{"compound": "chalcopyrite CdGeP₂", "system": "under biaxial strain of +2.4% in the (110) plane", "method": "LDA", "calculated energy gap [eV]": 0.52, "experiment": "unstrained CdGeP2 (I-42d): band gap 1.8 eV"}
{"compound": "glassy Ni₇₅P₂₅", "method": "r²SCAN", "remark": "a learned potential made the glass", "density ρ [g/cm³]": 7.94}
{"compound": "orthorhombic Ag₃NbSe₂S₂", "space_group": "No. 35", "system": "N dopant on a S site (N_S), Δμ at the growth limit of lowest defect ΔHf", "method": "r²SCAN+rVV10 with HSE06 band edges", "remark": "further charges may be stable", "E_form at the VBM (q = +1) [eV]": 3.50, "E_form at the VBM (q = -1) [eV]": 3.96}
{"compound": "orthorhombic Cs₂Se₂S", "space_group": "No. 36", "method": "HSE06", "calculated energy gap [eV]": 1.93}
{"compound": "hexagonal Hf₂RuAl₃", "space_group": "No. 194", "method": "r²SCAN", "net spin moment with SOC [μB per formula unit]": 0.46}
{"compound": "tetragonal NbCoSe₂", "space_group": "No. 115", "system": "+3.6% biaxial (001) strain at constant perpendicular cell length", "method": "PBEsol+DMFT", "largest screened d-shell local moment in the paramagnetic phase [μ_B]": 0.565, "highest instantaneous on-site magnetic moment of the d electrons [μ_B]": 1.726, "QP mass enhancement": 1.718}
{"compound": "orthorhombic ZrTi₅Ga₂N₂", "space_group": "No. 38", "method": "r²SCAN", "E_f [eV/atom]": -1.17}
{"compound": "rhombohedral La₂CoNiSe₆", "space_group": "No. 148", "method": "r²SCAN", "density ρ [g/cm³]": 6.695, "⟨dNN⟩ [Å]": 2.561, "cell parameter a [Å]": 7.153, "c lattice constant [Å]": 14.60, "⟨d⟩ from the Se site to its 2 NNs [Å]": 2.468}
{"compound": "monoclinic IrSbTe", "space_group": "No. 14", "method": "r²SCAN", "cell volume per atom [Å3/atom]": 23.2}
{"compound": "BiP5", "space_group": "P21/m", "method": "r²SCAN", "reflectivity (450 nm) [%]": 48, "reflectivity (550 nm) [%]": 51, "reflectivity (633 nm) [%]": 51, "reflectivity (650 nm) [%]": 51}
{"compound": "alpha-Al₂O₃", "space_group": "No. 167", "system": "Li dopant on an Al site (Li_Al)", "method": "HSE06", "remark": "the host may rearrange around Li_Al(+2); the host may rearrange around Li_Al(+1)", "(2+/+) CTL above the VBM [eV]": 0.25, "(2+/+) CTL below the CBM [eV]": 7.86}
{"compound": "tetragonal ordered Ga₀.₇₅Al₀.₂₅P", "space_group": "No. 121", "system": "p-type conduction", "method": "HSE06+SOC", "thermoelectric power at 600 K and a carrier density of 1e+18 cm⁻³ [uV/K]": 635, "thermoelectric power at 600 K and a carrier density of 1e+19 cm⁻³ [uV/K]": 438, "thermoelectric power at 600 K and a carrier density of 1e+20 cm⁻³ [uV/K]": 247, "thermoelectric power at 600 K and a carrier density of 1e+21 cm⁻³ [uV/K]": 88}
{"compound": "α-AlF₃", "system": "interstitial Cu atom (Cuᵢ)", "method": "HSE06", "ZPL (e⁻ capture at q = +2) [eV]": 7.64, "reorganisation energy λ for electron capture by a centre of charge +2 [eV]": 2.02, "average phonon energy ⟨ħω⟩ for electron trapping at a defect of charge +2 [meV]": 61, "S (Huang–Rhys, lower bound) for e⁻ capture at q = +2": 33.3, "classical barrier for electron capture by multiphonon emission at a center of charge +2 [eV]": 3.91, "vertical emission energy for radiative electron capture by the +2 state [eV]": 5.62}
{"compound": "NaLiLu2F8", "space_group": "Cmcm", "method": "r²SCAN shifted to the HSE06 gap", "refractive index n (λ → ∞)": 1.48, "electronic part of the relative permittivity (εel)": 2.19, "real part of the complex refractive index at 589 nm": 1.49, "static electronic birefringence": 0.000, "birefringence (λ = 589 nm)": 0.000, "Abbe coefficient": 110}
{"compound": "triclinic C₂₂H₂₀B₂F₈N₄", "space_group": "No. 2", "method": "HSE06", "calculated energy gap [eV]": 3.50}
{"compound": "tetragonal Cs₂PdI₂Br₄", "space_group": "No. 139", "method": "r²SCAN+SOC", "remark": "The undoped crystal's own electrons and holes change the coefficient by 10 μV/K or more up to 10¹⁹ per cm³ at 600 K and up to 10²⁰ at 900 K, and the second set's often at heavier doping and lower temperature too. Those values, of which some even have their sign reversed, hang on the gap, and on giving electrons and holes the same relaxation time. r2SCAN usually makes a gap too narrow. HSE06 gives these bands a gap of 1.02 eV", "Seebeck coefficient Sa of the undoped material at 600 K [uV/K]": 148, "Seebeck coefficient Sa of the undoped material at 900 K [uV/K]": 151, "Seebeck coefficient Sc of the undoped material at room temperature [uV/K]": -770, "Seebeck coefficient Sc of the undoped material at 600 K [uV/K]": -471, "Seebeck coefficient Sc of the undoped material at 900 K [uV/K]": -364}
{"compound": "Se₄₆.₉Te₁₉.₁Ge₁₉Si₉Ga₆ glass", "method": "a learned potential", "density ρ [g/cm³]": 4.307, "atomic number density [atoms/nm³]": 31.656, "mean coordination number (MCN)": 2.727}
{"compound": "Ba2GeS4", "space_group": "Pnma", "system": "Al on Ge's site, in the growth that favours it most", "method": "r²SCAN+rVV10 with HSE06 band edges", "remark": "The perfect crystal gains by a distortion that a defect or a carrier set off in another calculation, so it is probably unstable at 0 K, and these numbers are for the undistorted form", "E_form at the VBM (q = +1) [eV]": -0.07, "E_form at the VBM (q = 0) [eV]": 0.61, "E_form at the VBM (q = -1) [eV]": 1.54}
{"compound": "tetragonal ScAgBi₂", "space_group": "No. 129", "method": "r²SCAN+rVV10", "E_f [eV/atom]": -0.32}
{"compound": "tetragonal TiIr₂Zn", "space_group": "No. 123", "method": "r²SCAN", "cell volume per atom [Å3/atom]": 14.2}
{"compound": "orthorhombic SrCuScSe₂S", "space_group": "No. 63", "method": "r²SCAN", "αe": 1.34, "polaron binding energy for electrons [meV]": 42, "electron effective mass including polaronic renormalisation [m₀]": 0.84, "hole Fröhlich coupling constant": 1.30, "E_bind of the hole polaron [meV]": 40, "hole-polaron mass m_pol [m₀]": 0.71}
{"compound": "orthorhombic La₃Mn₄Sn₄", "space_group": "No. 71", "system": "neutral La monovacancy (V_La), 4j, frac. coords. 0.5 0 0.37, μ_La at the La-rich limit", "method": "r²SCAN", "E_f (unrelaxed) [eV]": 3.14, "total magnetic moment change ΔM [μ_B]": 0.2}
{"compound": "Y4NiPd", "space_group": "C2/c", "method": "r²SCAN", "real part of the relative permittivity at 633 nm": -2.6, "imaginary part of the dielectric function at 633 nm": 13}
{"compound": "monoclinic HfZrO₄(001) [ferroelectric hafnia (100)] covered by SrTe(100)", "method": "r²SCAN+rVV10", "work of separation [J/m2]": 0.780, "minimum distance across the interface d_min [Å]": 2.39, "interfacial dipole [eV]": -0.745}
{"compound": "V12IrAl3", "space_group": "Pmmm", "method": "r²SCAN", "bare plasma frequency ωpl [eV]": 2.24, "rms band velocity at the Fermi level [×10⁵ m/s]": 1.47, "ρ0λ product [×10⁻¹⁶ Ω m²]": 15.6, "plasma frequency along the direction where it is lowest [eV]": 2.03, "ωp,max [eV]": 2.36, "electrical resistivity times electron mean free path (ρ·λ) for transport along the best axis [×10⁻¹⁶ Ω m²]": 14.0}
{"compound": "cubic CaSiO₃ perovskite", "method": "HSE06", "cell parameter a [Å]": 3.567, "density ρ [g/cm³]": 4.249, "⟨dNN⟩ [Å]": 1.931, "avg. distance from Si to its 6 NNs [Å]": 1.784, "experiment": "density 4.25 g/cm³ (perovskite)"}
{"compound": "tetragonal RuIrO₄", "space_group": "No. 109", "method": "r²SCAN+D3(BJ)", "E_f [eV/atom]": -1.08}
{"compound": "triclinic NiCr₁₁S₁₆", "space_group": "No. 2", "method": "r²SCAN", "bulk modulus B0 [GPa]": 81}
{"compound": "orthorhombic BaZn₂Si₂O₇", "space_group": "No. 63", "method": "r²SCAN", "wavenumber of the most intense infrared band [1/cm]": 981, "highest infrared intensity among the vibrational modes [km/mol]": 1499, "sum of IR intensities [km/mol]": 7118, "ωLO,max [1/cm]": 1064}
{"compound": "rhombohedral GeIn₂Te₄", "space_group": "No. 166", "system": "keeping the GeBi₂Te₄ lattice", "method": "r²SCAN+SOC", "calculated energy gap [eV]": 0.00}
{"compound": "tetragonal ScHfN₂", "space_group": "No. 123", "method": "r²SCAN", "electronic DOS in a window of about ±0.4 eV centered on the Fermi energy [states/eV per atom]": 0.215}
{"compound": "orthorhombic PtSn₄", "space_group": "No. 68", "system": "(010)-oriented surface, 2 Sn termination above Pt", "method": "r²SCAN", "directionally averaged tensile surface stress [N/m]": -0.9}